Formula & Symmetry & Method & Result \\
\hline
CuMg$_{6}$CoO$_{8}$ & P4/mmm, no. 123 & r²SCAN+U & intraband plasma frequency 1.77 eV; Fermi velocity v$_{F}$ (rms) 4.35 ×10⁵ m/s; ρ·λ 70.5 ×10⁻¹⁶ Ω m²; lowest free-carrier plasma energy 0.51 eV; max. plasma freq. 2.14 eV; best-axis ρλ 48.6 ×10⁻¹⁶ Ω m² \\
SiO$_{2}$(100) (I-42d)/ScAlO$_{3}$(100) (Pnma) stack & - & r²SCAN+rVV10 & work of separation (WoS) 2.25 J/m^2; shortest interfacial contact distance 1.60 Å; dipole-induced potential shift at the interface -0.07 eV \\